Simulation summary

We ran WC on Hf₃MoNb₂N₆ (space group P3̄m1, No. 164) and found that its conventional cell volume (Z = 1) is 131.3 Å³.
When DyCuPb (space group P4₂22, No. 93) is calculated with PET-OMat-S (machine-learned potential), the conventional cell volume (Z = 4) is 306.9 Å³ and the volume per atom is 25.58 Å³.
When Ga4AlSb2As3 (space group R3m) is calculated with DFT-r2SCAN, the conventional cell volume (hexagonal axes, 30 atoms) is 758.6 Å³.
When FePtNi2 (space group P4/mmm) is calculated with rSCAN, the conventional cell volume is 49.08 Å³ and the number of formula units Z is 1.
When beta-selenium tetrachloride is calculated with revTPSS (remark: it relaxed far from the starting structure), the conventional cell volume is 3372 Å³ and the number of atoms in the cell is 80.
When Sc₂CoPt (space group P4/mmm, No. 123) is calculated with DFT-r2SCAN, the conventional cell volume (Z = 1) is 67.24 Å³.
When stannite copper zinc germanium selenide (space group I4̄2m, No. 121) is calculated with r2SCAN+rVV10, the conventional cell volume (16 atoms) is 343.5 Å³.
We ran DFT-r2SCAN on B3O4F (space group P21) and found that its conventional cell volume is 122.9 Å³ and its number of formula units Z is 2.
When CsK₂I₃ (space group P3̄m1, No. 164) is calculated with rSCAN, the conventional cell volume (6 atoms) is 295.2 Å³ and the volume per atom is 49.20 Å³.
When TaMoFeCoSi₂ (space group Pmn2₁, No. 31) is calculated with r2SCAN+rVV10, the conventional cell volume (Z = 2) is 152.5 Å³ and the volume per atom is 12.71 Å³.
When parascandolaite (potassium magnesium fluoride) is calculated with rSCAN, the conventional cell volume (5 atoms) is 62.63 Å³ and the volume per atom is 12.53 Å³.
When Co₂Cu₇ (space group P3̄1m, No. 162) is calculated with SevenNet-l3i5 (machine-learned potential), the conventional cell volume (Z = 1) is 103.5 Å³.
When Ho₃ScS₆ (space group Ia3̄, No. 206) is calculated with DFT-r2SCAN, the conventional cell volume is 1928 Å³ and the number of formula units Z is 8.
We ran r2SCAN+rVV10 on CsHfIO₆ (space group P312, No. 149) and found that its conventional cell volume (Z = 1) is 165.2 Å³ and its volume per atom is 18.36 Å³.
When RbNaBi₂Ti₄O₁₂ (space group Amm2, No. 38) is calculated with DFT-PBEsol, the conventional cell volume is 516.8 Å³ and the number of atoms in the cell is 40.
When Sr4LaRh6P6 (space group Im-3m) is calculated with DFT-r2SCAN, the conventional cell volume is 639.5 Å³ and the number of atoms in the cell is 34.